First-principles data

We ran r2SCAN on Cr2SnF8 (P2/c, No. 13) and found that its unit cell volume is 312.0 Å³ and its number of atoms in the cell is 22.

When Sr3SSe2 (P-3m1, No. 164) is calculated with PET-OMAD-S (machine-learned potential), the unit cell volume is 172.0 Å³, the number of atoms in the cell is 6 and the volume per atom is 28.66 Å³.

We ran r2SCAN+D4 on Ga2Al2PAs3 (Fmm2) and found that its unit cell volume is 702.4 Å³ and its number of formula units Z is 4.

When Sr2NiSiO5 (P4/mmm) is calculated with r2SCAN, the unit cell volume is 100.3 Å³ and the number of formula units Z is 1.

When K2BiInBr6 (R3, No. 146) is calculated with r2SCAN+rVV10, the unit cell volume (hexagonal axes, 30 atoms) is 1130 Å³.

When HgZn4Te5 (I-4, No. 82) is calculated with PBEsol, the unit cell volume is 579.4 Å³, the number of formula units Z is 2 and the volume per atom is 28.97 Å³.

We ran r2SCAN+rVV10 on Ba2Ac2GeSe2S (Pmma) and found that its unit cell volume is 538.1 Å³ and its number of atoms in the cell is 16.

We ran r2SCAN on AcPb3 (R-3m, No. 166) and found that its unit cell volume (hexagonal axes, Z = 9) is 1167 Å³.

We ran PBEsol on Ta3Cr2 (I4/mmm, No. 139) and found that its unit cell volume (10 atoms) is 150.2 Å³ and its volume per atom is 15.02 Å³.

When Cu2FeGaTe4 (I-4, No. 82) is calculated with r2SCAN+rVV10, the unit cell volume (Z = 2) is 423.8 Å³ and the volume per atom is 26.49 Å³.

When BaYPd4In2 (P-6m2, No. 187) is calculated with r2SCAN, the unit cell volume (Z = 1) is 183.0 Å³ and the volume per atom is 22.87 Å³.

We ran revTPSS on LaAlSi (I41md, No. 109) and found that its unit cell volume (12 atoms) is 268.6 Å³ and its volume per atom is 22.38 Å³.